Simulation summary

| Compound | Symmetry | Functional | Result |
|---|---|---|---|
| HfZrSnS6 | #8 | r²SCAN+D3(BJ) | volume of the unit cell 411.8 Å³; number of formula units Z 2 |
| IrPtCu | #129 | r2SCAN | unit cell volume (Z = 2) 82.08 Å³; volume per atom 13.68 Å³ |